Simulation summary

[CHGNet 0.3.0 (machine-learned potential)] Ba3Ni2O12P2Sr (space group P-4m2): conventional cell volume = 239.9 Å³, number of formula units Z = 1
[r2SCAN+U] InO (space group I4/mmm): conventional cell volume = 145.7 Å³, number of formula units Z = 4
[PET-OMAD-S (machine-learned potential)] B20 PtAl (space group P213): conventional cell volume (8 atoms) = 115.2 Å³, volume per atom = 14.41 Å³
[LDA] AuInMg (space group F-43m): conventional cell volume = 256.6 Å³, number of formula units Z = 4
[r2SCAN+rVV10] zircon-type europium(III) arsenate: conventional cell volume = 326.6 Å³, number of formula units Z = 4
[HSE06] Br6CaSbTl (space group P312): conventional cell volume (9 atoms) = 346.8 Å³, volume per atom = 38.53 Å³
[optB86b-vdW] F5H2In (space group P-1): conventional cell volume = 197.8 Å³, number of atoms in the cell = 16, volume per atom = 12.36 Å³
[PBEsol] Mn8Sn (space group I4/mmm): conventional cell volume = 205.8 Å³, number of atoms in the cell = 18
[PET-OMat-S+D3(BJ) (machine-learned potential)] Cs2Cd3As2Se (space group P6/mmm): conventional cell volume = 497.1 Å³, number of formula units Z = 1, volume per atom = 62.14 Å³
[r2SCAN] Ba2Mg5Sn3 (space group Ibam): conventional cell volume (Z = 4) = 1190 Å³
[r2SCAN] CsRh2As2 (space group I4/mmm): conventional cell volume (10 atoms) = 240.1 Å³, volume per atom = 24.01 Å³
[PBEsol] YNb2Al4 (space group I4/mmm): conventional cell volume = 254.6 Å³, number of atoms in the cell = 14
[WC] zirconium orthosilicate (space group P-3m1): conventional cell volume (12 atoms) = 273.4 Å³
[r2SCAN+rVV10] CsRbSe3Te (space group C2/m): conventional cell volume = 976.3 Å³, number of atoms in the cell = 24
[r2SCAN] Cs2CdZrO4 (space group I-4): conventional cell volume (Z = 2) = 349.1 Å³
[HSE06] CaSnSeTe (space group Pmm2): conventional cell volume = 121.8 Å³, number of formula units Z = 1, volume per atom = 30.45 Å³
[SCAN+rVV10] rutile titania: conventional cell volume (Z = 2) = 62.19 Å³
[r2SCAN] rutile zinc difluoride (space group P42/mnm): conventional cell volume = 69.17 Å³, number of formula units Z = 2
[PBE+U] BaO6PbSnSr (space group P3m1): conventional cell volume = 186.4 Å³, number of formula units Z = 1
[r2SCAN] CoNaSe3Ti (space group P21/m): conventional cell volume = 251.2 Å³, number of formula units Z = 2
[r2SCAN] L12 AgPt3: conventional cell volume (Z = 1) = 62.48 Å³
[r2SCAN] V5RhSi2 (space group P-4m2): conventional cell volume = 102.3 Å³, number of atoms in the cell = 8, volume per atom = 12.78 Å³
[rSCAN] alpha-lithium antimonide: conventional cell volume (Z = 2) = 159.0 Å³, volume per atom = 19.88 Å³
[PBEsol] copper(I) nitride (space group Pm-3m): conventional cell volume (Z = 1) = 53.40 Å³